{"compound": "Ni₇Al₂Pb₂", "space_group": "P-6m2", "method": "MACE-MPA-0 (machine-learned potential)", "volume of the unit cell (11 atoms) [Å³]": 156.9, "volume per atom [Å³]": 14.26}
{"compound": "Sc4GaC2Pb", "space_group": "P-6m2", "method": "r²SCAN-L", "volume of the unit cell (8 atoms) [Å³]": 143.6}
{"compound": "cubic GaSb", "method": "vdW-DF-cx", "volume of the unit cell (Z = 4) [Å³]": 236.7}
{"compound": "KAcRh₄As₄", "space_group": "P4/mmm", "method": "r²SCAN+rVV10", "volume of the unit cell (10 atoms) [Å³]": 204.7}